Simulation summary

compound & symmetry & case & method & remark & result \\
\hline
CdSbP & C2, #5 & C_P, growth conditions most conducive to defect formation & r2SCAN+rVV10 with HSE06 band edges & - & formation energy E_f of the defect with charge 0 for a Fermi level at the top of the valence band 3.14 eV; formation energy E_f of the defect with charge -1 for a Fermi level at the top of the valence band 3.15 eV \\
Ag₂SiO₃ & P2₁2₁2₁, #19 & N_O, Wyckoff position 4a at (0.2, 0.65, 0.71), chemical potentials set by the host's decomposition phases & r2SCAN with HSE06 band edges & - & formation energy E_f of the defect with charge -1 for a Fermi level at the top of the valence band 5.75 eV \\
Ca₄MgSi₂N₆ & Fddd, #70 & C_N, Wyckoff position 16f (0.12, 0.49, 0.12), at the chemical potential limit most favorable to the defect & r2SCAN with HSE06 band edges & further charges may be stable & formation energy E_f of the defect with charge 0 for a Fermi level at the top of the valence band 1.24 eV; formation energy E_f of the defect with charge -1 for a Fermi level at the top of the valence band 2.54 eV \\
moganite (SiO₂) & C2/c, #15 & Hᵢ, growth conditions most conducive to defect formation & r2SCAN with HSE06 band edges & - & formation energy E_f of the defect with charge +1 for a Fermi level at the top of the valence band -2.06 eV; formation energy E_f of the defect with charge 0 for a Fermi level at the top of the valence band 3.48 eV; formation energy E_f of the defect with charge -1 for a Fermi level at the top of the valence band 7.99 eV \\
CaGeO₃ wollastonite & - & Oᵢ, growth conditions most conducive to defect formation & r2SCAN with HSE06 band edges & - & formation energy E_f of the defect with charge +2 for a Fermi level at the top of the valence band -0.61 eV; formation energy E_f of the defect with charge +1 for a Fermi level at the top of the valence band 0.45 eV; formation energy E_f of the defect with charge 0 for a Fermi level at the top of the valence band 2.11 eV; formation energy E_f of the defect with charge -1 for a Fermi level at the top of the valence band 5.12 eV; formation energy E_f of the defect with charge -2 for a Fermi level at the top of the valence band 7.58 eV \\
Lu4Zr3O12 & P1 & interstitial Lu, in the growth that favours it most & r2SCAN with HSE06 band edges & further charges may be stable & formation energy E_f of the defect with charge +3 for a Fermi level at the top of the valence band -7.86 eV; formation energy E_f of the defect with charge +2 for a Fermi level at the top of the valence band -3.53 eV \\
CaMg₂As₂ & P3̄m1, #164 & C_As, growth conditions most conducive to defect formation & r2SCAN with HSE06 band edges & further charges may be stable & formation energy E_f of the defect with charge 0 for a Fermi level at the top of the valence band 2.24 eV; formation energy E_f of the defect with charge -1 for a Fermi level at the top of the valence band 2.59 eV \\
cubic BaZrO₃ & - & Zr_Ba, growth conditions most conducive to defect formation & r2SCAN with HSE06 band edges & further charges may be stable & formation energy E_f of the defect with charge +2 for a Fermi level at the top of the valence band -5.38 eV \\
RhTe₆I₃ & R3̄c, #167 & Br_I, in equilibrium with the host's decomposition products & r2SCAN+rVV10 with HSE06 band edges & - & formation energy E_f of the defect with charge 0 for a Fermi level at the top of the valence band 0.43 eV \\
Hf₂Pd₂AlSb & I4̄2d, #122 & Se_Sb, growth conditions most conducive to defect formation & r2SCAN with HSE06 band edges & - & formation energy E_f of the defect with charge +1 for a Fermi level at the top of the valence band 1.43 eV; formation energy E_f of the defect with charge 0 for a Fermi level at the top of the valence band 2.10 eV \\
10H-ZnS & P63mc & Li on Zn's site, site 2b at 1/3 2/3 0.1, in the growth that favours it most & r2SCAN with HSE06 band edges & further charges may be stable & formation energy E_f of the defect with charge +1 for a Fermi level at the top of the valence band 1.37 eV; formation energy E_f of the defect with charge -1 for a Fermi level at the top of the valence band 1.52 eV \\
monoclinic Ga₂S₃ & Cc, #9 & Zn_Ga, 4a position (0.16, 0.4, 0.49), optimal growth conditions for forming this defect & r2SCAN with HSE06 band edges & further charges may be stable & formation energy E_f of the defect with charge 0 for a Fermi level at the top of the valence band 0.91 eV; formation energy E_f of the defect with charge -1 for a Fermi level at the top of the valence band 1.77 eV \\
AgInP₂Se₆ & P3̄1c, #163 & As_Se, growth conditions most conducive to defect formation & r2SCAN+rVV10 with HSE06 band edges & - & formation energy E_f of the defect with charge +1 for a Fermi level at the top of the valence band 1.04 eV; formation energy E_f of the defect with charge 0 for a Fermi level at the top of the valence band 0.91 eV; formation energy E_f of the defect with charge -1 for a Fermi level at the top of the valence band 1.78 eV; formation energy E_f of the defect with charge -3 for a Fermi level at the top of the valence band 5.66 eV \\
Cu2BeSiS4 & I-42m & Mg on Cu's site, in the growth that favours it most & r2SCAN with HSE06 band edges & - & formation energy E_f of the defect with charge +1 for a Fermi level at the top of the valence band 0.19 eV; formation energy E_f of the defect with charge -1 for a Fermi level at the top of the valence band 4.71 eV \\
garnet-type Ca₃In₂Si₃O₁₂ & - & Si_In, growth conditions most conducive to defect formation & r2SCAN with HSE06 band edges & further charges may be stable & formation energy E_f of the defect with charge +1 for a Fermi level at the top of the valence band -2.06 eV; formation energy E_f of the defect with charge -1 for a Fermi level at the top of the valence band 9.46 eV \\
SrSeO₃ & P2₁/c, #14 & N_O, Wyckoff 4e, fractional coordinates (0.35, -0.06, 0.77), defect formation energy minimized over allowed chemical potentials & r2SCAN+rVV10 with HSE06 band edges & further charges may be stable & formation energy E_f of the defect with charge +3 for a Fermi level at the top of the valence band 1.24 eV; formation energy E_f of the defect with charge +2 for a Fermi level at the top of the valence band 1.87 eV; formation energy E_f of the defect with charge +1 for a Fermi level at the top of the valence band 2.84 eV; formation energy E_f of the defect with charge 0 for a Fermi level at the top of the valence band 3.81 eV; formation energy E_f of the defect with charge -1 for a Fermi level at the top of the valence band 5.85 eV \\